r²SCAN + SOC predicts that SrBiRuO6 (P-31c) has a magnetocrystalline anisotropy constant of 1.44 MJ/m³ and a magneto-crystalline anisotropy energy E_MCA of 1.2 meV per magnetic atom.
r²SCAN + SOC predicts that FeCo7 (P4/mmm) has a magnetocrystalline anisotropy constant of -0.092 MJ/m³ and a μ₀M_spin of 2.14 T.
r²SCAN + SOC predicts that Hf5Mn4Co (P4/mmm) has a magnetocrystalline anisotropy constant of 10.5 MJ/m³, a magneto-crystalline anisotropy energy E_MCA of 3.6 meV per magnetic atom, an anisotropy field Ba of 70 T, a κ (magnetic hardness) of 9.68, a BH_max limit of 28 kJ/m³ and a μ₀M_spin of 0.37 T.
r²SCAN + SOC predicts that Fe14CoRu (Cmmm) has a magnetocrystalline anisotropy constant of 0.36 MJ/m³, a magneto-crystalline anisotropy energy E_MCA of 0.028 meV per magnetic atom, an anisotropy field Ba of 0.36 T, a κ (magnetic hardness) of 0.27, a BH_max limit of 608 kJ/m³ and a μ₀M_spin of 2.47 T.
r²SCAN + SOC predicts that Na4MnSbO6 (P1) has a magnetocrystalline anisotropy constant of 0.79 MJ/m³, a magneto-crystalline anisotropy energy E_MCA of 0.67 meV per magnetic atom, an anisotropy field Ba of 5.8 T, a κ (magnetic hardness) of 2.93, a BH_max limit of 23 kJ/m³ and a μ₀M_spin of 0.34 T.
r²SCAN + SOC gives Ni4Pt (I4/m) a magnetocrystalline anisotropy constant of -4.30 MJ/m³, a magneto-crystalline anisotropy energy E_MCA of -0.39 meV per magnetic atom and a μ₀M_spin of 0.70 T.
r²SCAN + SOC predicts that FeNi (P-6m2) has a magnetocrystalline anisotropy constant of -1.92 MJ/m³, a magneto-crystalline anisotropy energy E_MCA of -0.13 meV per magnetic atom and a μ₀M_spin of 1.79 T. Experiment gives FeNi (L1_0, P4/mmm) a magnetic anisotropy constant of 1.3 MJ/m³ (298 K). Experiment gives FeNi (fcc, Fm-3m) a saturation magnetisation of 1.6 T.
r²SCAN + SOC gives Zr2Ni9Cu (P4/mmm) a magnetocrystalline anisotropy constant of 0.12 MJ/m³, a magneto-crystalline anisotropy energy E_MCA of 0.10 meV per magnetic atom and a μ₀M_spin of 0.14 T.